At the SOGGA level, the palladium silicide Pd8Si (space group I4/mmm) shows a volume of the unit cell (18 atoms) of 252.7 Å³.

According to r2SCAN, the molybdenum cobalt boride MoCo10B3 (space group Fm-3m) has a unit cell volume (Z = 8) of 1112 Å³.

At the PW91 level, the tungsten phosphide WP (space group F-43m) shows a volume of the unit cell of 160.2 Å³ and a number of formula units Z of 4.

According to HSE06, hexagonal LiO4PSr has a unit cell volume (14 atoms) of 182.4 Å³.